Simulation summary

crystal	space group	case	functional	remark	result
ZB indium monophosphide	-	complex formed by a N-for-P substitution and a Be-for-In substitution	HSE06	-	pairing energy ((Be$_{\mathrm{In}}$–N$_{\mathrm{P}}$)$^{2+}$ formed from Be$_{\mathrm{In}}^{-}$ + N$_{\mathrm{P}}^{0}$ + 3 h⁺, energy released on pairing) 0.40 eV; pairing energy ((Be$_{\mathrm{In}}$–N$_{\mathrm{P}}$)$^{-}$ formed from Be$_{\mathrm{In}}^{-}$ + N$_{\mathrm{P}}^{0}$, energy released on pairing) -0.14 eV
bixbyite In2O3	Ia-3	Hf on In's site next to Mg on In's site	HSE06	-	pairing energy ((Hf$_{\mathrm{In}}$–Mg$_{\mathrm{In}}$)$^{+}$ formed from Hf$_{\mathrm{In}}^{+}$ + Mg$_{\mathrm{In}}^{0}$, energy released on pairing) 0.12 eV; pairing energy ((Hf$_{\mathrm{In}}$–Mg$_{\mathrm{In}}$)$^{0}$ formed from Hf$_{\mathrm{In}}^{+}$ + Mg$_{\mathrm{In}}^{-}$, energy released on pairing) 0.48 eV
ZB gallium monoarsenide	-	complex formed by interstitial H and a Be-for-Ga substitution	r²SCAN	-	pairing energy ((Be$_{\mathrm{Ga}}$–H$_{\mathrm{i}}$)$^{0}$ formed from Be$_{\mathrm{Ga}}^{-}$ + H$_{\mathrm{i}}^{+}$, energy released on pairing) 0.67 eV
α-quartz SiO2	P3221	N on O's site next to S on O's site	HSE06	-	pairing energy ((N$_{\mathrm{O}}$–S$_{\mathrm{O}}$)$^{+}$ formed from N$_{\mathrm{O}}^{0}$ + S$_{\mathrm{O}}^{+}$, energy released on pairing) 1.80 eV; pairing energy ((N$_{\mathrm{O}}$–S$_{\mathrm{O}}$)$^{0}$ formed from N$_{\mathrm{O}}^{0}$ + S$_{\mathrm{O}}^{0}$, energy released on pairing) 0.20 eV; pairing energy ((N$_{\mathrm{O}}$–S$_{\mathrm{O}}$)$^{-}$ formed from N$_{\mathrm{O}}^{-}$ + S$_{\mathrm{O}}^{0}$, energy released on pairing) 0.22 eV
h-boron nitride	P6$_3$/mmc	complex formed by a vacant B site and a C-for-N substitution	HSE06	C_N–v_B(0) can rearrange into a lower defect; C_N–v_B can rearrange into a lower defect; v_B can rearrange into a lower defect	pairing energy (neutral pair from neutral constituents, energy released on pairing) 2.38 eV
hexagonal lanthanum sesquioxide	-	complex formed by an Y-for-La substitution and a N-for-O substitution	r²SCAN	the host may rearrange around N_O–Y_La(+3); the host may rearrange around N_O(+3); N_O(+3) may not be converged	pairing energy ((N$_{\mathrm{O}}$–Y$_{\mathrm{La}}$)$^{3+}$ formed from N$_{\mathrm{O}}^{3+}$ + Y$_{\mathrm{La}}^{0}$, energy released on pairing) 0.49 eV
beta-Ga2O3	C2/m	C on O's site next to Zn on Ga's site	PBE0	-	pairing energy ((C$_{\mathrm{O}}$–Zn$_{\mathrm{Ga}}$)$^{3+}$ formed from C$_{\mathrm{O}}^{4+}$ + Zn$_{\mathrm{Ga}}^{-}$, energy released on pairing) 2.27 eV; pairing energy ((C$_{\mathrm{O}}$–Zn$_{\mathrm{Ga}}$)$^{0}$ formed from C$_{\mathrm{O}}^{+}$ + Zn$_{\mathrm{Ga}}^{-}$, energy released on pairing) 0.77 eV; pairing energy ((C$_{\mathrm{O}}$–Zn$_{\mathrm{Ga}}$)$^{-}$ formed from C$_{\mathrm{O}}^{0}$ + Zn$_{\mathrm{Ga}}^{-}$, energy released on pairing) -0.38 eV; pairing energy ((C$_{\mathrm{O}}$–Zn$_{\mathrm{Ga}}$)$^{2-}$ formed from C$_{\mathrm{O}}^{-}$ + Zn$_{\mathrm{Ga}}^{-}$, energy released on pairing) -0.81 eV
4H-carborundum	P6$_3$mc	complex formed by interstitial F and a P-for-Si substitution	HSE06	-	pairing energy (E$_F$ at the VBM, energy released on pairing) -0.40 eV; pairing energy (E$_F$ at midgap, energy released on pairing) 0.37 eV; pairing energy (E$_F$ at the CBM, energy released on pairing) 0.37 eV; pairing energy (neutral pair from neutral constituents, energy released on pairing) 3.51 eV
HfO$_2$ (hafnium(IV) oxide)	Pca2$_1$	complex formed by a vacant O site and a Mg-for-Hf substitution	PBE0	the host may rearrange around Mg_Hf–v_O(+2); the host may rearrange around Mg_Hf(0)	pairing energy ((Mg$_{\mathrm{Hf}}$–Va$_{\mathrm{O}}$)$^{2+}$ formed from Mg$_{\mathrm{Hf}}^{0}$ + Va$_{\mathrm{O}}^{2+}$, energy released on pairing) 1.59 eV
monoclinic zirconium(IV) oxide	-	complex formed by a Sc-for-Zr substitution and a Mg-for-Zr substitution	PBE0	-	pairing energy ((Mg$_{\mathrm{Zr}}$–Sc$_{\mathrm{Zr}}$)$^{-}$ formed from Mg$_{\mathrm{Zr}}^{0}$ + Sc$_{\mathrm{Zr}}^{-}$, energy released on pairing) 0.25 eV; pairing energy ((Mg$_{\mathrm{Zr}}$–Sc$_{\mathrm{Zr}}$)$^{3-}$ formed from Mg$_{\mathrm{Zr}}^{2-}$ + Sc$_{\mathrm{Zr}}^{-}$, energy released on pairing) -0.30 eV
wurtzite gallium mononitride	P6$_3$mc	complex formed by a Li-for-Ga substitution and a Cd-for-Ga substitution	r²SCAN	-	pairing energy ((Cd$_{\mathrm{Ga}}$–Li$_{\mathrm{Ga}}$)$^{2-}$ formed from Cd$_{\mathrm{Ga}}^{-}$ + Li$_{\mathrm{Ga}}^{-}$, energy released on pairing) -0.12 eV; pairing energy ((Cd$_{\mathrm{Ga}}$–Li$_{\mathrm{Ga}}$)$^{3-}$ formed from Cd$_{\mathrm{Ga}}^{-}$ + Li$_{\mathrm{Ga}}^{2-}$, energy released on pairing) -0.94 eV
diamond cubic elemental silicon	Fd-3m	complex formed by substitutional Ge and substitutional C	r²SCAN	-	pairing energy ((C$_{\mathrm{Si}}$–Ge$_{\mathrm{Si}}$)$^{0}$ formed from C$_{\mathrm{Si}}^{0}$ + Ge$_{\mathrm{Si}}^{0}$, energy released on pairing) -0.10 eV
wurtzite AlN	P63mc	O on N's site next to Zn on Al's site	HSE06	-	pairing energy (E$_F$ at the VBM, energy released on pairing) 0.26 eV; pairing energy (E$_F$ at midgap, energy released on pairing) 1.09 eV; pairing energy (E$_F$ at the CBM, energy released on pairing) 0.18 eV; pairing energy (neutral pair from neutral constituents, energy released on pairing) 5.50 eV
rutile tin(IV) oxide	-	complex formed by a Zn-for-Sn substitution and a Zn-for-Sn substitution	HSE06	the host may rearrange around Zn_Sn–Zn_Sn(-2)	pairing energy ((Zn$_{\mathrm{Sn}}$–Zn$_{\mathrm{Sn}}$)$^{2-}$ formed from Zn$_{\mathrm{Sn}}^{-}$ + Zn$_{\mathrm{Sn}}^{-}$, energy released on pairing) 1.00 eV
C	Fd-3m	Sn on C's site next to interstitial C	HSE06	Sn_C–C_i(0) may not be converged	pairing energy (E$_F$ at midgap, energy released on pairing) 2.09 eV; pairing energy (neutral pair from neutral constituents, energy released on pairing) 2.09 eV
cubic scandium sesquioxide	-	complex formed by a vacant Sc site and a Zr-for-Sc substitution	PBE0	the host may rearrange around Zr_Sc–v_Sc(+1)	pairing energy ((Zr$_{\mathrm{Sc}}$–Va$_{\mathrm{Sc}}$)$^{+}$ formed from Zr$_{\mathrm{Sc}}^{+}$ + Va$_{\mathrm{Sc}}^{0}$, energy released on pairing) 0.38 eV
Si$_2$N$_2$O (disilicon dinitride oxide)	Cmc2$_1$	complex formed by a P-for-Si substitution and a P-for-Si substitution	HSE06	-	pairing energy (E$_F$ at the VBM, energy released on pairing) -0.86 eV; pairing energy (E$_F$ at midgap, energy released on pairing) -0.86 eV; pairing energy (neutral pair from neutral constituents, energy released on pairing) 3.31 eV
alpha-aluminum(III) oxide	R-3c	complex formed by a Ti-for-Al substitution and a La-for-Al substitution	PBE0	-	pairing energy ((La$_{\mathrm{Al}}$–Ti$_{\mathrm{Al}}$)$^{3+}$ formed from La$_{\mathrm{Al}}^{2+}$ + Ti$_{\mathrm{Al}}^{+}$, energy released on pairing) -0.28 eV; pairing energy ((La$_{\mathrm{Al}}$–Ti$_{\mathrm{Al}}$)$^{2+}$ formed from La$_{\mathrm{Al}}^{+}$ + Ti$_{\mathrm{Al}}^{+}$, energy released on pairing) 0.01 eV; pairing energy ((La$_{\mathrm{Al}}$–Ti$_{\mathrm{Al}}$)$^{+}$ formed from La$_{\mathrm{Al}}^{0}$ + Ti$_{\mathrm{Al}}^{+}$, energy released on pairing) 0.33 eV; pairing energy ((La$_{\mathrm{Al}}$–Ti$_{\mathrm{Al}}$)$^{0}$ formed from La$_{\mathrm{Al}}^{0}$ + Ti$_{\mathrm{Al}}^{0}$, energy released on pairing) 0.15 eV; pairing energy ((La$_{\mathrm{Al}}$–Ti$_{\mathrm{Al}}$)$^{-}$ formed from La$_{\mathrm{Al}}^{0}$ + Ti$_{\mathrm{Al}}^{-}$, energy released on pairing) 0.24 eV
ordered Hf$_{0.5}$Zr$_{0.5}$O$_2$	Pc	complex formed by a Si-for-Hf substitution and a F-for-O substitution, an ordered alloy	HSE06	some electrons of F_O–Si_Hf(-2) may be the host's own; some electrons of Si_Hf(-2) may be the host's own	pairing energy ((F$_{\mathrm{O}}$–Si$_{\mathrm{Hf}}$)$^{2-}$ formed from F$_{\mathrm{O}}^{0}$ + Si$_{\mathrm{Hf}}^{2-}$, energy released on pairing) 0.80 eV
beta-Si3N4	P63/m	P on Si's site next to P on Si's site	PBE0	P_Si–P_Si(-6) may not be converged; some electrons of P_Si–P_Si(-6) may be the host's own; some electrons of P_Si(-3) may be the host's own	pairing energy ((P$_{\mathrm{Si}}$–P$_{\mathrm{Si}}$)$^{6-}$ formed from P$_{\mathrm{Si}}^{3-}$ + P$_{\mathrm{Si}}^{3-}$, energy released on pairing) -1.70 eV
HfSiO$_4$ (hafnium(IV) silicate)	I4$_1$/amd	complex formed by a N-for-O substitution and an Al-for-Si substitution	HSE06	Al_Si–N_O(+6) has rearranged away from the named sites; Al_Si–N_O(+6) may not be converged; N_O(+5) may not be converged; the host may rearrange around N_O(+5)	pairing energy (E$_F$ at the VBM, energy released on pairing) 4.51 eV